Ra2NiPoO6 (space group R-3m) / r²SCAN+U shifted to the HSE06 gap / computed onset above band gap: 0.32 eV / onset of direct absorption at 10 per μm: 2.65 eV / direct absorption at 589 nm: 0.062 per μm / efficiency of an ideal solar cell 0.5 μm thick by direct absorption: 15.5 %
(001)-oriented clinopyroxene CoGeO3 surface, film 9.9 angstroms in thickness / DFT-HSE06 / surface ionization energy: 7.31 eV
ZrCo2P2 (zirconium cobalt phosphide) (space group P-3m1) / MACE-MPA-0 (machine-learned potential) / lowest optical phonon at the zone centre (negative if imaginary): 147.8 cm⁻¹
Y2ScIn3Se6 (yttrium scandium indium selenide) (space group C2/m), electron transport / r²SCAN + spin-orbit coupling (remark: The undoped crystal's own electrons and holes change the coefficient by 10 μV/K or more up to 10¹⁸ per cm³ at 600 K and up to 10¹⁹ at 900 K, and the second set's often at heavier doping and lower temperature too. Those values, of which some even have their sign reversed, hang on the gap, and on giving electrons and holes the same relaxation time. r2SCAN usually makes a gap too narrow. HSE06 gives these bands a gap of 0.95 eV) / Seebeck coefficient at 900 K (doping 1e+18 per cm³): 170 μV/K / Seebeck coefficient at 900 K (doping 1e+19 per cm³): -381 μV/K / Seebeck coefficient at 900 K (doping 1e+20 per cm³): -368 μV/K / Seebeck coefficient at 900 K (doping 1e+21 per cm³): -177 μV/K
BaAg6O4 (barium silver oxide) (space group Pnna) / DFT-HSE06 / computed band gap: 2.09 eV
NH4HS2O7 (space group P21/c) / r²SCAN+rVV10 shifted to the HSE06 gap / onset of direct absorption at 1 per μm: 8.65 eV / computed onset above band gap: 1.05 eV / onset of direct absorption at 10 per μm: 9.29 eV / direct absorption at 589 nm: 0.00 per μm / efficiency of an ideal solar cell 0.5 μm thick by direct absorption: 0.0 %
KCuPO4 (space group Cmce) / r²SCAN and HSE06 / electronic permittivity: 2.60 / ionic permittivity: 3.52 / refractive index: 1.61 / birefringence: 0.066 / reflectance below the gap: 0.055 / electronic polarisability: 8.46 Å³ per formula unit
intermetallic MgZnSn2 (space group P4/mmm) / DFT-r2SCAN / width of hyperbolic range: 0.00 eV / mean interband ε2 from 800 to 2500 nm: 42
Sn2O3 (tin oxide) (space group R-3) / rev-vdW-DF2 / formation energy: -1.59 eV per atom
(0001)-oriented intermetallic Nd3Dy surface (space group P63/mmc) / r²SCAN+rVV10 / surface energy: 0.98 J/m²
InCu2Sb (indium copper antimonide) (space group P21/m) / SG4 / density of states within about 0.2 eV of the Fermi level: 0.319 states/eV per atom
Sc3Te2Se2 (space group C2/m) / r²SCAN+rVV10 / colour CIELAB (L*): 62 / colour CIELAB (a*): -2 / colour CIELAB (b*): -4 / colour CIELAB (C*): 5
NaMo3S3 (sodium molybdenum sulfide) (space group P63/m) / DFT-r2SCAN / quadrupole coupling size (Mo): 3.76 MHz / highest NQR line (Mo): 1.04 MHz / field gradient Vzz (S): -2.89 ×10²¹ V/m² / field gradient's asymmetry (S): 0.10 / quadrupole coupling size (S): 4.84 MHz / highest NQR line (S): 2.43 MHz
SnCd32Se23S8 (space group Cm) / HSEsol / formation energy: -0.68 eV per atom
CsKEu2Sb2 (cesium potassium europium antimonide) (space group P4mm) / r²SCAN+rVV10 / sizes of spin moments (with spin-orbit coupling, Eu): 6.88 μB / net spin moment (with spin-orbit coupling): 13.96 μB per formula unit
Mg2YAs2 (space group P-3m1), (10-11) surface, 13.1 Å film / DFT-HSE06 (remark: doubtful: it includes the strain energy of another functional's geometry) / surface energy: 0.63 J/m²